Computed values

[DFT (PBEsol)] GeO2 in Pbca: effective mass of electrons = 0.23 mₑ
[vdW-DF2] Fe in Fm-3m (remark: doubtful): DOS within ~0.2 eV of E_F = 1.926 states/eV per atom, mean Fermi velocity ⟨v_F⟩ = 3.357 10⁵ m/s
[LDA+U] NpOI in P4/nmm, atomically thin sheet, 1 layer: maximum spin magnetic moment on a single atom = 4.022 μB
[r2SCAN+D3(BJ)] Zr2HfS4Se2 in P-3m1, neutral vacancy on the selenium sublattice, 63-atom cell (remark: doubtful): total magnetic moment per cell = 1.953 μB
[DFT (r2SCAN)] OsBiCaO6 in P-31c: T_C = 275 K, magnetic transition temperature from mean-field theory (MFT) = 382 K, Weiss temperature θ_W = 382 K, width of the magnon spectrum = 294 meV
[DFT (r2SCAN)] RuScH3 in Cmc21: Sc 3d orbital occupancy per atom = 1.8, occupied Sc 3d band center relative to the valence band maximum = -2.70 eV, Ru 4d orbital occupancy per atom = 7.5, occupied Ru 4d band center relative to the valence band maximum = -2.10 eV, H 1s orbital occupancy per atom = 1.2, occupied H 1s band center relative to the valence band maximum = -5.70 eV
[DD-RSH-CAM with spin-orbit coupling] InGeSiP in Pmn21: calculated E_g = 1.14 eV
[DFT (r2SCAN)] Ti3MgLa4O12 in P-1, (1-12) facet: valence band maximum below the vacuum level = 2.82 eV
[r2SCAN+rVV10] ZrCl2 in P-1: elastic constant C45 = 2.8 GPa, elastic constant C46 = -0.3 GPa, elastic constant C56 = -1.6 GPa
[DFT (r2SCAN)] PdRhAs in P4/nmm: K_0 = 166 GPa
[hybrid DFT (HSE06)] NiBi4S7 in C2/m: calculated E_g = 1.76 eV
[DFT (r2SCAN)] InZn3Zr2 in Fmmm: calculated E_g = 0.00 eV
[r2SCAN, with independent particles] Sc4CSb2 in I4/mmm: film k at 365 nm = 2.03, film RI at 365 nm = 2.97
[hybrid DFT (HSE06)] PdSbSe in Pmn21: calculated E_g = 0.00 eV; vs expt.: PdSbSe (phase not stated): band gap = 0 eV (a metal, no gap)
[hybrid DFT (HSE06)] bixbyite In2O3 in Ia-3, vacancy on the indium sublattice paired with zirconium replacing indium (remark: the host may rearrange around Zr_In–v_In(+1)): metastable (0/1+) level relative to the valence band maximum = 1.88 eV, metastable donor ionization energy (0/1+) = 0.73 eV
[DFT (r2SCAN)] PdCoSrO6 in P312, on the lattice of SrRhPdO6: avg. NN distance r_NN = 1.949 Å, mean Co-site bond distance (CN = 6) = 1.854 Å